Computed values

LuScO3 (lutetium scandate) [Pnma, no. 62] by r2SCAN -> mean Bader atomic volume of lutetium 12.0 Å3, mean Bader atomic volume of scandium 8.1 Å3, mean Bader atomic volume of oxygen 13.2 Å3
PdPaI6 [C2/m, no. 12] by r2SCAN+rVV10 -> ΔH_f -0.79 eV per atom
ZnTe (zinc telluride), N substitutional on Te neighboring a Cl substitutional on Te (N_{Te}–Cl_{Te}) by HSE06 -> complex binding energy (Cl_{Te}^{•} + N_{Te}′ → (Cl_{Te}-N_{Te})^{×}, energy cost of separating the pair) 0.54 eV
Y2Pt3Cu [R-3m, no. 166] by r2SCAN -> cell volume per atom 18.1 Å^3/atom
Rb2Ba2NpO6 [C2/m, no. 12] by r2SCAN -> hull distance 21 meV per atom, E_coh 5.18 eV per atom, mass per unit volume 5.31 g/cm3, formation enthalpy with spin-orbit coupling -2.754 eV per atom
SrNbV2O8 [P-3m1, no. 164] by r2SCAN+U -> volume-normalised absorption cross-section of a small spherical particle in water over 400–700 nm 1.5 μm²/μm³, volume-normalised absorption cross-section of a small spherical particle in water over 700–1350 nm 11 μm²/μm³
Li6CdIn [Amm2] by r2SCAN -> CIELAB lightness 85, CIE 1976 a* coordinate 3, yellowness (b*) 0.00, C* 3
CuZrTiS4 [Imma] by r2SCAN -> electronic density of states at the Fermi level N(E_F) 0.44 per eV per atom
Ca3Au7Si4 [Imm2] by r2SCAN -> shortest Au–Si distance 2.45 angstrom, minimum Si–Si interatomic distance 2.47 angstrom, minimum Au–Au interatomic distance 2.76 angstrom, shortest Ca–Au distance 2.99 angstrom, shortest Ca–Si distance 3.06 angstrom
Na3AlF6 (sodium hexafluoroaluminate) [R-3, no. 148] by r2SCAN -> mass per unit volume 2.95 g/cm3, E_coh 4.60 eV per atom; vs observed: Na3AlF6 (cryolite, P21/c): density = 2900 kg/m³ (298 K)
rutile zinc fluoride [P4_2/mnm, no. 136], temperature: 300 by derived from AMSET without the carriers' screening of phonons (r2SCAN's bands fitted to HSE06's, with spin-orbit coupling), and from the phonons' Boltzmann equation (r2SCAN) -> dimensionless figure of merit at 900 K, optimized over hole concentration, with the phonon thermal conductivity scaled from 300 K 0.18
SrLa5Te6 [C2/m, no. 12] by r2SCAN+rVV10 -> DOS-weighted average of E − E_F over occupied Te 5p states -3.96 eV
USb2O6 [C2/m, no. 12], hole-type charge carriers by r2SCAN + SOC (remark: The undoped crystal's own electrons and holes change the coefficient by 10 μV/K or more up to 10¹⁸ per cm³ at 900 K, and the second set's often at heavier doping and lower temperature too. Those values hang on the gap, and on giving electrons and holes the same relaxation time. r2SCAN usually makes a gap too narrow. HSE06 gives these bands a gap of 2.43 eV) -> S (900 K, doping 1e+18 cm⁻³) 636 μV K⁻¹, S (900 K, doping 1e+19 cm⁻³) 456 μV K⁻¹, S (900 K, doping 1e+20 cm⁻³) 263 μV K⁻¹, S (900 K, doping 1e+21 cm⁻³) 103 μV K⁻¹
C2/c Ta2O5(111) on P63mc MgTe(10-10) by r2SCAN+rVV10 with HSE06 band edges -> E_v(film) - E_v(substrate) -2.77 eV, E_c(film) - E_c(substrate) -1.19 eV
TiBrCl3 [Pmn2_1, no. 31] by r2SCAN+rVV10 -> hull distance 13 meV per atom, E_coh 3.81 eV per atom, mass per unit volume 2.57 g/cm3
GdZnTl [P6_3/mmc, no. 194] by r2SCAN -> mean Bader atomic volume of gadolinium 19.7 Å3, mean Bader atomic volume of zinc 19.6 Å3, mean Bader atomic volume of thallium 30.3 Å3